Computed values

Q: What does PBEsol+DMFT give for PdTeSe (P3m1) (m/n superlattice, m = 1, n = 1)?
A: The Sommerfeld parameter γ is 3.138 mJ/(mol K²).

Task: estimate the r²SCAN, quasi-harmonic to first order, at constant pressure, with the electrons' part, if any result for the V-Cr-Al compound VCrAl<sub>2</sub> (Fm-3m).
Answer: constant-pressure heat capacity C<sub>p</sub> at 300 K computed with the r2SCAN functional 91.2 J/(mol K)

Task: estimate the r²SCAN, harmonic, at constant volume result for silver mercury gallium sulfide (AgHg<sub>2</sub>GaS<sub>4</sub>) (I-42m).
Answer: molar heat capacity at constant volume at 298 K (harmonic, r²SCAN) 184.8 J/(mol K)

Task: estimate the a learned potential, harmonic, at constant volume, without any electrons' part, on a structure that the potential relaxed and DFT didn't result for lead yttrium copper sulfide (PbYCuS<sub>3</sub>) (Pnma) (element: Pb).
Answer: constant-volume heat capacity C<sub>V</sub> at 298 K (MLIP, harmonic approximation) 139.8 J/(mol K)